Compound, Space group, Case, Functional, Theoretical band-gap energy [eV]
Na2MnTi2Te6, C2/m, -, r2SCAN+rVV10, 0.00
BaLaV2O6, P2, -, r2SCAN+U, 0.89
Ba2Zn3Sn4Ge, P-4m2, -, r2SCAN meta-GGA, 0.00
intermetallic Sn3Ga, "Pm-3m, #221", on the lattice of Cu3Ga, HISS, 0.00